Ti$_3$GeO$_8$ (P$\bar{4}$m2) / r2SCAN+U / unit-cell volume 135.0 Å³ / number of atoms in the cell 12
Nb$_3$As (Pm$\bar{3}$n) / MACE-MPA-0 (machine-learned potential) / volume of the unit cell 137.8 Å³ / number of atoms in the cell 8
MgZn$_2$O$_3$ (P3m1) / SevenNet-0 (machine-learned potential) / unit cell volume (Z = 2) 148.2 Å³ / volume per atom 12.35 Å³
PbTiO$_2$S (Amm2) / PBE / unit-cell volume (10 atoms) 163.6 Å³